DFT-LDA run on Pb₃SnO (lead tin oxide) in Pm-3m finished: energy of formation = -0.39 eV per atom
rVV10 run on C₅H₃Br₂N in Fmm2 finished: volume = 14.1 Å³ per atom
r2SCAN meta-GGA run on ZrNi5B2 in Immm finished: field gradient Vzz (Zr) = -4.23 ×10²¹ V/m², field gradient's asymmetry (Zr) = 0.65, quadrupole coupling size (Zr) = 18.0 MHz, highest NQR line (Zr) = 5.05 MHz, field gradient Vzz (B) = 0.52 ×10²¹ V/m², field gradient's asymmetry (B) = 0.23
DFT (PBEsol) run on Zr-Ti-Cu-Ag compound Zr₄Ti₄CuAg₃ in Cm, +3% biaxial strain in (010), no Poisson relaxation finished: calculated band gap = 0.00 eV
r2SCAN meta-GGA run on strontium gallate (SrGa₂O₄) in Pnma finished: mass that the first step takes up from ice = 18.6 %
r2SCAN+U run on SmTiO3 in Pnma, at 600 K finished: median free path (heat carriers) = 20 nm, median speed (heat carriers) = 2.8 km/s, median lifetime (heat carriers) = 6.1 ps
HSE06 hybrid DFT run on Cu₂HgSiS₂TeSe in P1, (001)-plane biaxial strain: -4.5% finished: calculated smallest direct gap = 1.548 eV, hole mass (harmonic mean over directions) = 0.593 m_e, energy relative to the unstrained cell = 22.54 meV/atom, mean in-plane stress, positive in tension = -3.713 GPa
vdW-DF-C09 run on lead tetrafluoride (PbF₄) in C2/c finished: mean electron mass = 0.35 electron masses
r2SCAN+rVV10 run on I41/a ZrGeO4(001) on Ia-3 In2O3(100) finished: work of separation = 1.59 J/m², shortest distance across = 1.98 Å, interface dipole = -0.46 eV
r2SCAN meta-GGA run on AgCu₂SbS₄ in I-42m finished: shear modulus = 22 GPa, Young's modulus = 59 GPa
r2SCAN meta-GGA run on GaZrS (gallium zirconium sulfide) in P4/nmm finished: energy of formation = -1.24 eV per atom
r2SCAN+rVV10 run on CaYAgTe₃ (calcium yttrium silver telluride) in P2₁/m finished: mean Bader charge (Ag) = -0.02 e, mean Bader charge (Ca) = 1.49 e, mean Bader charge (Y) = 1.85 e, mean Bader charge (Te) = -1.11 e
DFT (PBEsol) run on Zr-Ir-Zn-In compound ZrIrZnIn in F-43m, uniaxial strain ε = -1% along [110] finished: density of states within about 0.2 eV of the Fermi level = 0.209 states/eV per atom, mean Fermi velocity = 2.645 10⁵ m/s, energy relative to the unstrained cell = 0.005 meV/atom, uniaxial stress, positive in tension = -0.096 GPa
r2SCAN and r2SCAN+rVV10 run on AsSeS in P2₁ finished: largest Pockels coefficient = 3.35 pm/V, largest n3r = 54.1 pm/V, largest n3r over the permittivity along the field = 6.42 pm/V
WC run on BaRhZn2 in R-3m (remark: doubtful) finished: mean Fermi velocity = 3.820 10⁵ m/s
r2SCAN meta-GGA run on Gd(SH)₃ in P6₃/m finished: electron density of states mass = 3.6 m_e, effective density of conduction states at 300 K = 1.7e+20 per cm³, distance to the next conduction band of its spin = 0.02 eV, distance to the conduction bottom of the other spin = 0.08 eV, hole mass = 0.77 m_e, hole density of states mass = 0.77 m_e